Computed values

orthorhombic Ca2AuZn5 [Cmcm, orthorhombic] / DFT-r2SCAN / density of states at the Fermi energy including spin-orbit interaction 0.42 per eV per atom
orthorhombic Y3Sn4 [Cmcm, orthorhombic] / DFT-r2SCAN / density of states at the Fermi energy including spin-orbit interaction 0.32 per eV per atom